Crystal & Symmetry & System & Theory & Cleavage energy E$_{cl}$ [J m-2] \\
\hline
ordered WS$_{1.5}$Se$_{0.5}$ & Cm & freestanding sheet, 2-layer slab & MACE-MPA-0+D3(BJ) (machine-learned potential) & 0.52 \\
GeSb2Se4 & R3m & sheet, 1 layer & DFT-LDA & 0.34 \\
Hf$_{2}$S$_{2}$SeTe & Pm & freestanding sheet, 2-layer slab & PBE+D3(BJ) & 0.43 \\
Mo$_{3}$S$_{5}$Se & Cm & freestanding sheet, 2-layer slab & PBE+D3(BJ) & 0.55 \\